compound	space group	method	result
AsMg2O7P	Cm, no. 8	hybrid DFT (HSE06)	electronic permittivity 2.74; refractive index 1.65; birefringence 0.040; reflectance below the gap 0.061; electronic polarisability 10.8 Å³ per formula unit
Ta2Si on Si(111), with segregated Pt	-	DFT (r2SCAN)	interface energy 0.78 J/m²